Calculated properties

Task: estimate the r2SCAN result for Rb3PdH5 in P4/mbm.
Answer: maximum phonon wavenumber 1894 cm⁻¹, average phonon frequency 530 cm⁻¹, θ_D (from mean phonon frequency) 1017 K, largest gap in the phonon spectrum 739 cm⁻¹, vibrational zero-point energy 98.6 meV per atom and specific heat capacity at constant volume c_V (T = 298 K) 0.400 J/g·K

Q: What does r2SCAN give for Cu1 F8 Sr2 in No. 12?
A: The volume is 14.8 Å³ per atom.

Task: estimate the r2SCAN result for C4 Si1 V6 in No. 63.
Answer: bulk modulus B_0 253 GPa

Task: estimate the r2SCAN with HSE06 band edges result for Yb on Sm's site in Li3SmSb2 in P-3m1 (in the growth that favours it most) (remark: further charges may be stable; Its formation energy is below zero at every Fermi level, so either the crystal takes up this defect in bulk, or a competing phase that would limit it isn't listed).
Answer: formation energy at the VBM for charge state -1 -0.15 eV